Simulation summary

Na3AgCl4 (No. 139)
functional: r2SCAN meta-GGA
unit cell volume (Z = 2): 349.3 Å³

chromium nitride (No. 139)
functional: MACE-MPA-0 (machine-learned potential)
unit cell volume (Z = 2): 34.61 Å³

LaFe4P12 (Im-3)
functional: DFT (PBE)
unit cell volume (Z = 2): 478.7 Å³
volume per atom: 14.08 Å³

VMo3N4 (No. 164)
functional: HSE12s
unit cell volume: 74.93 Å³
number of atoms in the cell: 8

defect chalcopyrite ZnGa2Se4 (I-4)
functional: r2SCAN+rVV10
unit cell volume (Z = 2): 332.1 Å³

V3MoW (No. 63)
functional: r2SCAN meta-GGA
unit cell volume (20 atoms): 283.0 Å³
volume per atom: 14.15 Å³

Sc5Ge3 (No. 193)
functional: r2SCAN+rVV10
unit cell volume (16 atoms): 319.0 Å³

vaterite-type YBO3 (C2/c)
functional: r2SCAN meta-GGA
unit-cell volume (60 atoms): 654.0 Å³
volume per atom: 10.90 Å³

Hf3MoN6 (P21/c)
functional: r2SCAN meta-GGA
unit cell volume (40 atoms): 422.8 Å³
volume per atom: 10.57 Å³

LuAgZn2 (No. 225)
functional: r2SCAN meta-GGA
volume of the unit cell (Z = 4): 278.8 Å³

L12 trinickel silicide
functional: r2SCAN+rVV10
cell volume V (Z = 1): 41.26 Å³

zinc blende beryllium selenide (No. 216)
functional: mBEEF
unit-cell volume (Z = 4): 136.6 Å³